formula, space group, theory, remark, result
Pb3Zn3S2Te4, P4mm, DFT (PBEsol), -, unit cell volume (Z = 1) 328.7 Å³
Bi₂SiO₅ (bismuth metasilicate), "Cmc2₁, orthorhombic", PBE0, -, unit cell volume (32 atoms) 450.2 Å³; volume per atom 14.07 Å³
FeSeS, "P2/m, monoclinic", r2SCAN meta-GGA, -, unit cell volume 90.18 Å³; number of formula units Z 2
YAg3OBr3Cl, P4/nmm, r2SCAN meta-GGA, -, unit cell volume 404.5 Å³; number of formula units Z 2
rhenium boride (Re₃B₄), "P6₃/mmc, hexagonal", DFT (PBEsol), -, unit cell volume 136.9 Å³; number of formula units Z 2; volume per atom 9.780 Å³
intermetallic YHfPtPd, "F4̄3m, cubic", optB86b-vdW, -, unit cell volume (Z = 4) 309.8 Å³
InGaSb2, P3m1, PET-OMat-S (machine-learned potential), -, unit cell volume 133.4 Å³; number of formula units Z 1; volume per atom 33.36 Å³
Cu16Fe8CrSi7Se32, C2, r2SCAN meta-GGA, -, unit cell volume (128 atoms) 2698 Å³; volume per atom 21.08 Å³
intermetallic CoAl₅, "P4/mmm, tetragonal", OFR2, -, unit cell volume 86.08 Å³; number of atoms in the cell 6
Ba2AgIn2, C2/m, r2SCAN meta-GGA, -, unit cell volume (Z = 4) 690.2 Å³
intermetallic MnFe₂Pt₉, "P4/mmm, tetragonal", r2SCAN meta-GGA, not the ground state, unit cell volume 177.6 Å³; number of atoms in the cell 12; volume per atom 14.80 Å³
TiCuB, Cmcm, DFT (PBEsol), -, unit cell volume 127.4 Å³; number of formula units Z 4
Na2HgSnSe4, I-4, r2SCAN+rVV10, -, unit cell volume 477.3 Å³; number of atoms in the cell 16; volume per atom 29.83 Å³
barium samarium copper oxide (Ba₂SmCu₃O₆), "P4/mmm, tetragonal", DFT (PBEsol), -, unit cell volume (12 atoms) 174.7 Å³
cadmium mercury selenide (Cd₂HgSe₃), "I4̄m2, tetragonal", Stillinger-Weber (force field), -, unit cell volume (Z = 2) 334.0 Å³
intermetallic Ti₅Mo₃, "Cmmm, orthorhombic", r2SCAN meta-GGA, -, unit cell volume 258.4 Å³; number of formula units Z 2
RbCuFeF6, P1, r2SCAN meta-GGA, -, unit cell volume 277.0 Å³; number of formula units Z 2
MnAsS₄, "C2/m, monoclinic", DFT-LDA, -, unit cell volume (Z = 2) 213.1 Å³
intermetallic W₅RuPt₄, "P4/mmm, tetragonal", r2SCAN meta-GGA, -, unit cell volume 151.7 Å³; number of formula units Z 1
cobalt iron selenide (CoFe₂Se₄), "C2/m, monoclinic", PET-OMat-S (machine-learned potential), -, unit cell volume (14 atoms) 228.2 Å³
Ga₄In₃N₃As₄, "R3m, rhombohedral", PET-OMat-S (machine-learned potential), -, unit cell volume (hexagonal axes) 857.1 Å³; number of atoms in the cell 42
breithauptite (nickel antimonide), "P6₃/mmc, hexagonal", WC, -, unit cell volume (Z = 2) 67.84 Å³
Pt2B, P63/mmc, r2SCAN+SOC, -, unit cell volume (Z = 2) 76.50 Å³
niobium tungsten oxide (NbWO₅), "Amm2, orthorhombic", CHGNet 0.3.0 (machine-learned potential), -, unit cell volume 200.2 Å³; number of atoms in the cell 14; volume per atom 14.30 Å³
sodium telluride (NaTe), "P6₃/mmc, hexagonal", r2SCAN+rVV10, -, unit cell volume (4 atoms) 126.7 Å³
Sn2Ge5S7, C2/m, DFT-LDA, -, unit cell volume (28 atoms) 563.8 Å³
MgCuZn3O5, Imm2, DFT-LDA, -, unit cell volume (Z = 2) 224.6 Å³
hafnium zirconium platinum sulfide (HfZr₂PtS₈), "C2/m, monoclinic", HSE06 hybrid DFT, -, unit cell volume (Z = 2) 538.5 Å³
CoAsS (cobalt arsenic sulfide), "Pmn2₁, orthorhombic", r2SCAN meta-GGA, -, unit cell volume (Z = 2) 88.14 Å³; volume per atom 14.69 Å³
Ge₂Bi₂Se₅, "Cm, monoclinic", r2SCAN meta-GGA, -, unit cell volume (18 atoms) 507.1 Å³
intermetallic NbPtCu, "P6̄m2, hexagonal", r2SCAN meta-GGA, -, unit cell volume 44.49 Å³; number of atoms in the cell 3
Pd2Cu3Au3, P2/m, EAM (force field), -, unit cell volume (Z = 1) 117.3 Å³; volume per atom 14.67 Å³